Calculated properties

At the PET-MAD-S 1.6 (machine-learned potential) level, Ge2MgPtSr in I-4m2, tetragonal shows a unit-cell volume of 204.9 Å³ and a number of formula units Z of 2.
According to r2SCAN, Ag2Mo3O16Te3 in C2, monoclinic has a unit-cell volume of 685.0 Å³ and a number of atoms in the cell of 48.
According to MACE-MPA-0 (machine-learned potential), RuIr in P-3m1 has a unit-cell volume of 56.53 Å³ and a number of formula units Z of 2.
According to PBEsol, NiRu in Pmmn, orthorhombic has a unit-cell volume (Z = 2) of 47.84 Å³ and a volume per atom of 11.96 Å³.
At the r2SCAN level, Ba4CaInPt2 in I4/mcm, tetragonal shows a unit-cell volume (Z = 4) of 1179 Å³.
According to PBEsol, ordered Sn0.125Si0.875 in Cm, monoclinic has a unit-cell volume of 344.9 Å³ and a number of atoms in the cell of 16.
According to r2SCAN, BiSbS3 in Immm has a unit-cell volume (Z = 4) of 508.1 Å³ and a volume per atom of 25.41 Å³.
At the r2SCAN+U level, Mn3WO6 in R-3 shows a unit-cell volume (hexagonal axes) of 717.0 Å³ and a number of atoms in the cell of 60.